DFT results

formula	space group	system	theory	surface ionization energy [eV]
Hg₃CdMgS₅	R3m	(112̄0) slab, thickness t = 6.2 Å	DFT-HSE06	6.27